| Formula | Symmetry | Theory | Remark | Result |
|---|---|---|---|---|
| mcbirneyite (copper(II) orthovanadate) | - | r2SCAN+U | - | cell volume V 155.2 Å³; number of atoms in the cell 13 |
| Ta2CSe2 | R-3m | r2SCAN+rVV10 | - | unit cell volume (hexagonal axes, 15 atoms) 261.4 Å³ |
| B3 magnesium sulphide | - | rVV10 | - | cell volume (Z = 4) 183.5 Å³ |
| Ni₃AgSb₂Bi | No. 8 | r2SCAN meta-GGA | - | conventional cell volume (Z = 2) 254.9 Å³ |
| PdY₂ | No. 140 | r2SCAN meta-GGA | - | volume of the unit cell (Z = 4) 307.1 Å³ |
| Bi₂Ni₃Te₂ | No. 12 | r2SCAN+rVV10 | - | conventional cell volume 616.6 Å³; number of formula units Z 4 |
| SnGe3S3Te | Pm | rVV10 | - | unit-cell volume 204.8 Å³; number of formula units Z 1 |
| TaW2Ge3Si3 | Cm | DFT (PBEsol) | - | unit cell volume 260.1 Å³; number of atoms in the cell 18 |
| Ba6Nd2Ti4O17 | P63/mmc | r2SCAN meta-GGA | - | unit cell volume 943.7 Å³; number of atoms in the cell 58 |
| NbLaSi | No. 129 | DFT (PBEsol) | - | cell volume V (6 atoms) 133.1 Å³; volume per atom 22.19 Å³ |
| Sn₂C | No. 225 | PET-MAD-S 1.6 (machine-learned potential) | - | volume of the conventional unit cell 242.6 Å³; number of atoms in the cell 12 |
| CuAgO | No. 67 | DFT (PBE) | - | unit cell volume 192.7 Å³; number of formula units Z 4 |
| Ru₄NiCo₃ | No. 229 | mBEEF | doubtful | cell volume 196.8 Å³; number of formula units Z 2 |
| HfZr2N3 | P-6m2 | PET-OMat-S (machine-learned potential) | - | volume of the unit cell 144.1 Å³; number of formula units Z 2; volume per atom 12.01 Å³ |
| BiLiS₂ | No. 227 | r2SCAN+D4 | - | unit-cell volume 1362 Å³; number of atoms in the cell 64; volume per atom 21.28 Å³ |
| PbSn₂Ca₃Te₆ | No. 12 | DFT-LDA | - | conventional cell volume (Z = 2) 745.9 Å³ |
| Y2Ir2O7 | Fd-3m | SevenNet-l3i5 (machine-learned potential) | - | unit cell volume 1082 Å³; number of formula units Z 8 |
| ScGa2Al2N5 | P-1 | PET-OMat-S+D3(BJ) (machine-learned potential) | - | cell volume V 187.6 Å³; number of formula units Z 2 |
| CsRb₂Hf₃Ge₃TaO₁₆ | No. 8 | r2SCANh | - | unit-cell volume 2180 Å³; number of formula units Z 4 |
| cesium nitrate (CsNO₃) | No. 144 | r2SCAN+D4 | - | cell volume 777.6 Å³; number of formula units Z 9; volume per atom 17.28 Å³ |
| PtCo₆Rh | No. 187 | r2SCAN meta-GGA | - | cell volume V 94.58 Å³; number of atoms in the cell 8 |
| V₂NbC₂ | No. 166 | r2SCAN-L | - | volume of the unit cell (hexagonal axes) 167.8 Å³; number of atoms in the cell 15; volume per atom 11.19 Å³ |
| full-Heusler TiRh₂Mn | - | r2SCAN+rVV10 | - | unit cell volume (Z = 4) 227.2 Å³ |
| BiPbRb | No. 186 | PET-OMAD-S (machine-learned potential) | - | unit cell volume 248.6 Å³; number of atoms in the cell 6; volume per atom 41.43 Å³ |
| CaO·H₂O | No. 59 | DFT (PBE) | - | volume of the conventional unit cell (10 atoms) 100.0 Å³; volume per atom 10.00 Å³ |
| BiBa₂ | No. 139 | r2SCAN meta-GGA | - | unit cell volume (Z = 4) 546.5 Å³ |
| Mn₃VSr₆O₁₄ | No. 38 | PBE+U | - | cell volume V 616.3 Å³; number of atoms in the cell 48 |
| sodium bismuthate(V) (NaBiO₃) | No. 161 | DFT-LDA | - | conventional cell volume (hexagonal axes) 385.4 Å³; number of formula units Z 6 |
| WHfO₅ | No. 31 | MACE-MPA-0 (machine-learned potential) | - | volume of the conventional unit cell 206.3 Å³; number of atoms in the cell 14 |
| antifluorite rubidium monoxide | - | SevenNet-0 (machine-learned potential) | - | cell volume (12 atoms) 322.3 Å³; volume per atom 26.86 Å³ |
| Ag4Cu | C2/m | PET-OMat-S (machine-learned potential) | - | conventional cell volume 332.3 Å³; number of atoms in the cell 20 |
| AlInScN₃ | No. 156 | PET-OMAD-S (machine-learned potential) | - | conventional cell volume (Z = 1) 63.95 Å³ |